Calculated properties

WC run on Pt (space group Fm-3m) finished: cell volume V = 60.73 Å³, number of atoms in the cell = 4, volume per atom = 15.18 Å³
r²SCAN run on Y2Pd4SnGe3 (space group P-4m2) finished: cell volume V (10 atoms) = 190.4 Å³
r²SCAN run on hexagonal SnTaS₂ (space group P6₃/mmc) finished: cell volume V = 168.1 Å³, number of atoms in the cell = 8, volume per atom = 21.01 Å³
r²SCAN run on CrSeCl (space group R3m) finished: cell volume V (hexagonal axes) = 791.3 Å³, number of formula units Z = 12